Cu2Fe3Sb(PO4)6 in P1 | r²SCAN+U shifted to the HSE06 gap | lowest photon energy with direct absorption coefficient α_dir ≥ 1 μm⁻¹ 3.04 eV | calculated absorption onset relative to the band gap 0.17 eV | lowest photon energy with direct absorption coefficient α_dir ≥ 10 μm⁻¹ 3.95 eV | direct absorption coefficient at 589 nm 0.00 per μm | theoretical maximum power conversion efficiency of a 0.5 μm thick solar cell from direct absorption 3.8 %
Na2La(CO3)(PO4) in P21/m | r²SCAN shifted to the HSE06 gap | lowest photon energy with direct absorption coefficient α_dir ≥ 1 μm⁻¹ 6.30 eV | calculated absorption onset relative to the band gap 0.27 eV | lowest photon energy with direct absorption coefficient α_dir ≥ 10 μm⁻¹ 7.36 eV | direct absorption coefficient at 589 nm 0.00 per μm | theoretical maximum power conversion efficiency of a 0.5 μm thick solar cell from direct absorption 0.0 %